We ran DFT-PBEsol on Rb₂Na₂STe (P4mm) and found that its volume of the unit cell is 190.7 Å³ and its number of formula units Z is 1.

When MgV₆O₁₅ (Cm) is calculated with DFT-r2SCAN, the volume of the unit cell is 513.9 Å³ and the number of formula units Z is 2.

We ran PET-OMAD-S (machine-learned potential) on Ga5N4P (Imm2) and found that its volume of the unit cell is 255.5 Å³, its number of atoms in the cell is 20 and its volume per atom is 12.77 Å³.

When TaNi6Sn (P4/mmm) is calculated with DFT-r2SCAN, the volume of the unit cell (Z = 1) is 98.24 Å³.

We ran DFT-r2SCAN on Si₃GeN₄O₂ (P1) and found that its volume of the unit cell (10 atoms) is 123.1 Å³.

When SrInP (P4/nmm) is calculated with PET-OMat-S (machine-learned potential), the volume of the unit cell is 177.6 Å³ and the number of formula units Z is 2.

When RbNa₂F₃ (Immm) is calculated with DFT-HSE06, the volume of the unit cell (12 atoms) is 197.6 Å³.

We ran DFT-r2SCAN on K₆Tl₂Pb₇ (P1) and found that its volume of the unit cell is 654.6 Å³, its number of formula units Z is 1 and its volume per atom is 43.64 Å³.

We ran optB88-vdW on KI (Fm-3m) and found that its volume of the unit cell (Z = 4) is 345.5 Å³ and its volume per atom is 43.19 Å³.

When K₄RhO₅ (I4) is calculated with DFT-HSE06, the volume of the unit cell is 356.0 Å³ and the number of formula units Z is 2.

We ran PET-OMAD-S (machine-learned potential) on zinc telluride (P6₄22) and found that its volume of the unit cell (Z = 3) is 151.1 Å³ and its volume per atom is 25.18 Å³.

When NaLi2YP2 (P-3m1) is calculated with DFT-HSE06, the volume of the unit cell is 105.0 Å³ and the number of atoms in the cell is 6.